cesium tetrachlorocobaltate(II) (Pnma) was studied in r2SCAN+U+rVV10, where its average Bader volume of Cs equals 37.9 Å³, its average Bader volume of Co equals 12.7 Å³ and its average Bader volume of Cl equals 34.1 Å³.

Within r²SCAN, Y$_3$Ir$_8$Cu (R3m) is found to have an average Bader volume of Y of 13.7 Å³, an average Bader volume of Ir of 19.2 Å³ and an average Bader volume of Cu of 13.7 Å³.

Pt3Bi4Te2 (P31m) was studied in r2SCAN+rVV10, where its average Bader volume of Pt equals 23.2 Å³, its average Bader volume of Bi equals 27.3 Å³ and its average Bader volume of Te equals 28.8 Å³.

neodymia (P$\bar{3}$m1) was studied in r²SCAN, where its average Bader volume of Nd equals 16.8 Å³ and its average Bader volume of O equals 14.6 Å³.

Within r²SCAN, Ca$_6$Pd$_2$Ag (Immm) is found to have an average Bader volume of Ca of 20.0 Å³, an average Bader volume of Pd of 44.5 Å³ and an average Bader volume of Ag of 53.5 Å³.

Within r²SCAN, Ca$_2$Pt$_6$SiB (R$\bar{3}$m) is found to have an average Bader volume of Ca of 12.8 Å³, an average Bader volume of Pt of 21.8 Å³, an average Bader volume of Si of 10.7 Å³ and an average Bader volume of B of 5.4 Å³.

Sc$_2$ZrMoO$_8$ (Cmmm) was studied in r²SCAN, where its average Bader volume of Sc equals 8.4 Å³, its average Bader volume of Zr equals 10.3 Å³, its average Bader volume of Mo equals 8.4 Å³ and its average Bader volume of O equals 13.6 Å³.

Mg2Co2Ga (Immm) was studied in r²SCAN, where its average Bader volume of Mg equals 6.3 Å³, its average Bader volume of Co equals 22.1 Å³ and its average Bader volume of Ga equals 20.3 Å³.

Within r2SCAN+U, BaMn$_4$O$_8$ (I4/m) is found to have an average Bader volume of Ba of 21.1 Å³, an average Bader volume of Mn of 7.3 Å³ and an average Bader volume of O of 11.7 Å³.

Within r2SCAN+rVV10, MnSn$_2$SbTe$_5$ (Cmc2$_1$) is found to have an average Bader volume of Mn of 14.2 Å³, an average Bader volume of Sn of 27.9 Å³, an average Bader volume of Sb of 27.7 Å³ and an average Bader volume of Te of 36.4 Å³.

ScMgPt2 (P4/mmm) was studied in r²SCAN, where its average Bader volume of Sc equals 9.8 Å³, its average Bader volume of Mg equals 5.3 Å³ and its average Bader volume of Pt equals 25.7 Å³.

Within r2SCAN+rVV10, C$_{16}$H$_{14}$O$_4$S (P$\bar{1}$) is found to have an average Bader volume of C of 9.6 Å³, an average Bader volume of H of 6.2 Å³, an average Bader volume of O of 16.0 Å³ and an average Bader volume of S of 25.7 Å³.

Ag8Ga2Al (C2/m) was studied in r²SCAN, where its average Bader volume of Ag equals 17.7 Å³, its average Bader volume of Ga equals 15.6 Å³ and its average Bader volume of Al equals 11.9 Å³.

Ta$_5$AlSi$_2$ (I4/mcm) was studied in r²SCAN, where its average Bader volume of Ta equals 16.7 Å³, its average Bader volume of Al equals 13.7 Å³ and its average Bader volume of Si equals 16.1 Å³.

BaLa2FeS5 (I4/mcm) was studied in r²SCAN, where its average Bader volume of Ba equals 26.4 Å³, its average Bader volume of La equals 20.4 Å³, its average Bader volume of Fe equals 12.4 Å³ and its average Bader volume of S equals 27.5 Å³.

Within r2SCAN+rVV10, SrPtBr6 (C2/c) is found to have an average Bader volume of Sr of 19.5 Å³, an average Bader volume of Pt of 16.0 Å³ and an average Bader volume of Br of 33.1 Å³.

CrP$_2$O$_7$ (C2/c) was studied in r2SCAN+U, where its average Bader volume of Cr equals 6.8 Å³, its average Bader volume of P equals 2.7 Å³ and its average Bader volume of O equals 14.2 Å³.

Within r2SCAN+rVV10, MgRh$_2$Bi$_4$ (R$\bar{3}$m) is found to have an average Bader volume of Mg of 6.9 Å³, an average Bader volume of Rh of 21.7 Å³ and an average Bader volume of Bi of 29.5 Å³.

Ba$_3$As$_2$O (Pbam) was studied in r2SCAN+rVV10, where its average Bader volume of Ba equals 27.4 Å³, its average Bader volume of As equals 36.0 Å³ and its average Bader volume of O equals 17.6 Å³.

Within r²SCAN, NaCuHfSeS$_2$ (Cmcm) is found to have an average Bader volume of Na of 9.9 Å³, an average Bader volume of Cu of 12.8 Å³, an average Bader volume of Hf of 12.6 Å³, an average Bader volume of Se of 29.4 Å³ and an average Bader volume of S of 28.9 Å³.

Within r2SCAN+rVV10, C$_{16}$H$_{20}$O$_3$ (P$\bar{1}$) is found to have an average Bader volume of C of 9.4 Å³, an average Bader volume of H of 6.4 Å³ and an average Bader volume of O of 15.4 Å³.

C18H14Br4N2O6 (P-1) was studied in r2SCAN+rVV10, where its average Bader volume of C equals 9.6 Å³, its average Bader volume of H equals 3.8 Å³, its average Bader volume of O equals 17.5 Å³, its average Bader volume of N equals 13.6 Å³ and its average Bader volume of Br equals 32.4 Å³.

Within r²SCAN, CrAl (Fd-3m) is found to have an average Bader volume of Cr of 14.8 Å³ and an average Bader volume of Al of 12.7 Å³.

Within r2SCAN+rVV10, Ca$_5$Zn$_2$Bi$_5$ (C2/m) is found to have an average Bader volume of Ca of 15.8 Å³, an average Bader volume of Zn of 20.9 Å³ and an average Bader volume of Bi of 45.3 Å³.